DFT results

compound  space group  functional  remark  result
VI3  C2/m  r2SCAN+D3(BJ)  another spin order may be lower  magnetic moment 2.0 μB per formula unit
AgBa2InO4  P4/mmm  r2SCAN+rVV10  -  total magnetic moment 0.00 μB/formula unit